Simulation summary

Crystal	Symmetry	Functional	Result
SnCs₃Te₃	C2/c	r²SCAN+rVV10	effective mass of holes at 2° to the bc-plane normal 1.0 m_e; b-axis hole effective mass 2.3 m_e; effective hole mass along a direction tilted 2° from the c axis 3.2 m_e
GaSr₂AsTe₅	Cmc2₁	r²SCAN+rVV10	hole effective mass along a 0.25 m_e; mh* along c 0.27 m_e
C₂H₆MnO₆P₂	P1̄	r²SCAN+rVV10	hole effective mass mh* at 7° to the [11̄0] axis 2.8 m_e; hole effective mass mh* at 10° to the [101] axis 7.7 m_e; hole effective mass mh* at 20° to the [111̄] axis 26 m_e
CsSmS2	R-3m	r²SCAN+rVV10	basal-plane hole effective mass 0.71 m_e; mh* along c 4.2 m_e